* D022 TaAl3 [I4/mmm], partner: Mg(0001): r2SCAN+rVV10 work of adhesion to Mg(0001) by r2SCAN+rVV10 2.00 J/m², wetting ratio with Mg(0001) by r2SCAN+rVV10 1.41, energy of the interface with Mg(0001) by r2SCAN+rVV10 0.71 J/m²